Calculations on a P-for-S substitution (PS) in Pt₃Rb₂S₄ (Fmmm) with DD-RSH-CAM yield an ε(+1/0) − Ev of 0.40 eV, an Ec − ε(+1/0) of 2.63 eV, an ε(0/-1) − Ev of 1.07 eV and an Ec − ε(0/-1) of 1.97 eV. With HSE06, we obtain for Cu on Ga's site next to S on As's site in zinc-blende GaAs (F-43m) an ε(0/-1) − Ev of 0.23 eV and an Ec − ε(0/-1) of 1.12 eV. With HSE06, we obtain for a Sn-for-In substitution (SnIn) in ordered In₀.₂₅Ga₀.₇₅N (P-43m) (remark: further charges may be stable) an ε(+1/0) − Ev of 2.13 eV and an Ec − ε(+1/0) of 0.02 eV. With HSE06, we obtain for an Yb-for-Cd substitution (YbCd) in GaCd₂AgS₄ (I-42m) an ε(+1/0) − Ev of 1.08 eV and an Ec − ε(+1/0) of 1.02 eV. Calculations on Si on Ga's site in Ga4Sb3As (P-43m) with HSE06 (remark: further charges may be stable) yield an ε(+1/0) − Ev of 0.47 eV and an Ec − ε(+1/0) of 0.00 eV. Calculations on a Cl-for-O substitution (ClO) in TbPO₄ (I4₁/amd) with HSE06 (remark: 4f levels left out) yield an ε(+1/-1) − Ev of 4.53 eV and an Ec − ε(+1/-1) of 3.35 eV. Calculations on a vacancy on the Zn sublattice (VZn) in inverse spinel SnZn₂O₄ (P4₁22) (crystallographic site 4a located at 0, 0.22, 0) with HSE06 yield an ε(+2/+1) − Ev of 0.59 eV, an Ec − ε(+2/+1) of 2.72 eV, an ε(-1/-2) − Ev of 1.23 eV and an Ec − ε(-1/-2) of 2.09 eV. Calculations on Mg on Sc's site in YScO2Se (P21/m) with r2SCAN with HSE06 band edges (remark: further charges may be stable) yield an ε(0/-1) − Ev of 0.38 eV and an Ec − ε(0/-1) of 2.86 eV. With r2SCAN with HSE06 band edges, we obtain for Sn on In's site in chalcopyrite CuInSe2 (I-42d) (remark: further charges may be stable) an ε(+1/0) − Ev of 0.75 eV and an Ec − ε(+1/0) of 0.01 eV. Calculations on a Ca–vacancy defect pair (CaAl–VO) in corundum (Al₂O₃) with r²SCAN (remark: at or just beyond a band edge in HSE06) yield an ε(-1/-2) − Ev of 7.30 eV. With HSE06, we obtain for a F-for-Te substitution (FTe) in Ba₂Ge₂Te₅ (Pna2₁) (crystallographic site 4a located at 0.08, 0.7, 0.55) an ε(+1/-1) − Ev of 0.85 eV and an Ec − ε(+1/-1) of 0.49 eV. With r2SCAN with HSE06 band edges, we obtain for Er on Cu's site in Cu2ScGaO4 (P-3m1) (remark: further charges may be stable; 4f levels left out) an ε(+2/+1) − Ev of 2.29 eV, an Ec − ε(+2/+1) of 0.23 eV, an ε(+1/0) − Ev of 2.46 eV and an Ec − ε(+1/0) of 0.06 eV. With PBE0, we obtain for F on O's site next to interstitial H in wurtzite ZnO (P63mc) (remark: F_O–H_i(+2) is lower with its parts further apart) an ε(+2/0) − Ev of 2.79 eV. With DD-RSH-CAM, we obtain for a vacancy on the N sublattice (VN) in CdGeN₂ (Pna2₁) (crystallographic site 4a located at 0.11, 0.16, 0.42) an ε(+3/+1) − Ev of 1.04 eV, an Ec − ε(+3/+1) of 1.49 eV, an ε(+1/0) − Ev of 2.51 eV and an Ec − ε(+1/0) of 0.02 eV. With r2SCAN with HSE06 band edges, we obtain for interstitial H in pyrite-type MgSe2 (Pa-3) (remark: further charges may be stable) an ε(+1/-1) − Ev of 1.09 eV and an Ec − ε(+1/-1) of 1.55 eV. Calculations on a Cl-for-O substitution (ClO) in Zn₂MgO₃ (Imm2) (crystallographic site 4d, (x, y, z) = (0, 0.17, 0.75)) with r2SCAN with HSE06 band edges (remark: further charges may be stable) yield an ε(+1/0) − Ev of 3.14 eV and an Ec − ε(+1/0) of 0.06 eV. With r²SCAN, we obtain for a F–N defect pair (FO–NO) in anatase TiO₂ (remark: F_O–N_O(+8) may not be converged; F_O–N_O(+6) has rearranged away from the named sites; F_O–N_O(+6) may not be converged) an ε(+8/+6) − Ev of 0.05 eV. Calculations on a vacancy on the Sr sublattice (VSr) in ordered Ba₁.₅Sr₁.₅SbN (P6₃/mmc) with r2SCAN+rVV10 with HSE06 band edges (remark: further charges may be stable) yield an ε(0/-1) − Ev of 0.00 eV, an Ec − ε(0/-1) of 1.34 eV, an ε(-1/-2) − Ev of 0.02 eV and an Ec − ε(-1/-2) of 1.33 eV. With HSE06, we obtain for a vacancy on the Mg sublattice (VMg) in HgMg₂Se₃ (Cc) (crystallographic site 4a located at 0.0, 0.25, 0.5) an ε(+3/+2) − Ev of 0.00 eV, an Ec − ε(+3/+2) of 2.20 eV, an ε(+2/0) − Ev of 0.90 eV, an Ec − ε(+2/0) of 1.30 eV, an ε(0/-2) − Ev of 1.02 eV and an Ec − ε(0/-2) of 1.18 eV. Calculations on a vacancy on the Cu sublattice (VCu) in ZnCu₂GeTe₃S (Cm) with HSE06 yield an ε(0/-1) − Ev of 0.05 eV and an Ec − ε(0/-1) of 0.44 eV. With r²SCAN, we obtain for a Sr–Ti defect pair (SrHf–TiHf) in monoclinic HfO₂ an ε(-2/-3) − Ev of 3.95 eV. With DD-RSH-CAM, we obtain for interstitial Ti in Sr6TiO8 (Fm-3m) an ε(+4/+3) − Ev of 2.96 eV, an Ec − ε(+4/+3) of 3.28 eV, an ε(+3/+2) − Ev of 4.93 eV and an Ec − ε(+3/+2) of 1.31 eV. With r2SCAN with HSE06 band edges, we obtain for a vacancy on the Ga sublattice (VGa) in ordered Ga₀.₂₅Al₁.₇₅O₃ (R-3) an ε(-2/-3) − Ev of 3.36 eV and an Ec − ε(-2/-3) of 4.04 eV. With r2SCAN with HSE06 band edges, we obtain for a S-for-N substitution (SN) in TiSrN₂ (P4/nmm) (Wyckoff position 2c at (0.25, 0.25, 0.68)) (remark: further charges may be stable) an ε(+1/0) − Ev of 1.95 eV and an Ec − ε(+1/0) of 0.01 eV. With r2SCAN+rVV10 with HSE06 band edges, we obtain for the Al self-interstitial (Alᵢ) in Al₂Sr₃As₄ (C2/c) an ε(+3/+2) − Ev of 0.79 eV, an Ec − ε(+3/+2) of 0.99 eV, an ε(+2/+1) − Ev of 0.92 eV, an Ec − ε(+2/+1) of 0.86 eV, an ε(+1/0) − Ev of 1.21 eV and an Ec − ε(+1/0) of 0.57 eV. With r2SCAN with HSE06 band edges, we obtain for the C self-interstitial (Cᵢ) in 24R-SiC (R3m) an ε(+2/+1) − Ev of 0.99 eV and an Ec − ε(+2/+1) of 1.62 eV. Calculations on a Ca-on-Nb antisite defect (CaNb) in Nb₂Ca₄O₉ (P2₁/c) (atomic position 4e: 0.33, 0.51, 0.16) with r2SCAN with HSE06 band edges yield an ε(+3/+2) − Ev of 1.36 eV, an Ec − ε(+3/+2) of 3.59 eV, an ε(-1/-3) − Ev of 2.15 eV and an Ec − ε(-1/-3) of 2.80 eV. With r2SCAN with HSE06 band edges, we obtain for Ga vacancy in Na8Ga2O7 (P21/c) (site 4e at 0.19 0.72 0.15) (remark: further charges may be stable) an ε(-1/-2) − Ev of 2.36 eV, an Ec − ε(-1/-2) of 1.62 eV, an ε(-2/-3) − Ev of 3.24 eV and an Ec − ε(-2/-3) of 0.74 eV. With r²SCAN, we obtain for a La–W defect pair (LaZr–WHf) in ordered Hf₀.₅Zr₀.₅O₂ (Pc) (ordered alloy phase) an ε(+2/+1) − Ev of -0.15 eV, an ε(+1/0) − Ev of 2.58 eV, an ε(0/-1) − Ev of 3.07 eV, an ε(-1/-2) − Ev of 4.15 eV and an ε(-2/-3) − Ev of 4.06 eV. Calculations on Al on Ga's site in α-Ga2O3 (R-3c) with r2SCAN with HSE06 band edges yield an ε(+1/0) − Ev of 0.75 eV and an Ec − ε(+1/0) of 3.87 eV. With r2SCAN with HSE06 band edges, we obtain for a F-for-O substitution (FO) in Ba₂Si₃O₈ (P2₁/c) (atomic position 4e: 0.23, 0.23, 0.48) an ε(+1/-1) − Ev of 4.97 eV and an Ec − ε(+1/-1) of 1.33 eV. Calculations on Au on Al's site in wurtzite AlN (P63mc) with r2SCAN with HSE06 band edges yield an ε(+2/+1) − Ev of 0.32 eV, an Ec − ε(+2/+1) of 5.28 eV, an ε(+1/0) − Ev of 1.44 eV, an Ec − ε(+1/0) of 4.16 eV, an ε(0/-1) − Ev of 2.22 eV and an Ec − ε(0/-1) of 3.38 eV.